LiTiTe2 in P-3m1
functional: LDA
magnetic moment: 0.00 μB per formula unit